Calculated properties

When Li1 N1 O1 Si1 in Pca21 (evaluated at temperature T = 600 K) is calculated with r2SCAN, the lattice thermal conductivity within one 100 nm grain (a) is 8.2 W/(m K), the lattice thermal conductivity within one 100 nm grain (b) is 4.5 W/(m K) and the lattice thermal conductivity within one 100 nm grain (c) is 9.8 W/(m K).

When PdAuF6 in P-1 (at 300 K) is calculated with r2SCAN+rVV10, the lattice thermal conductivity within one 100 nm grain (a) is 2.1 W/(m K), the lattice thermal conductivity within one 100 nm grain (b) is 1.9 W/(m K) and the lattice thermal conductivity within one 100 nm grain (c) is 3.4 W/(m K).

We ran r2SCAN on Cu2MgO4 in R3m (at 300 K) and found that its lattice thermal conductivity within one 100 nm grain (a) is 7.4 W/(m K), its lattice thermal conductivity within one 100 nm grain (b) is 7.4 W/(m K) and its lattice thermal conductivity within one 100 nm grain (c) is 6.6 W/(m K).

We ran r2SCAN+U on Ni3 O6 Pd1 in R3 (evaluated at temperature T = 300 K) and found that its lattice thermal conductivity within one 100 nm grain (a) is 11 W/(m K), its lattice thermal conductivity within one 100 nm grain (b) is 11 W/(m K) and its lattice thermal conductivity within one 100 nm grain (c) is 9.8 W/(m K).